{"formula": "KLi2Bi", "sg": "Fm-3m", "xc": "HSE06 with spin-orbit coupling", "SOC-included electronic gap at the HSE06 level [eV]": 0.61, "E_inv (HSE06, negative for inverted bands) [eV]": 0.61}
{"formula": "SrLaHg2As3", "sg": "P2_1/m", "xc": "HSE06 with spin-orbit coupling", "SOC-included electronic gap at the HSE06 level [eV]": 0.00, "E_inv (HSE06, negative for inverted bands) [eV]": -0.01, "topological bandgap Eg,topo (HSE06) [eV]": 0.00}
{"formula": "NaPb", "sg": "R-3m", "xc": "HSE06 with spin-orbit coupling", "SOC-included electronic gap at the HSE06 level [eV]": 0.00, "topological bandgap Eg,topo (HSE06) [eV]": 0.00}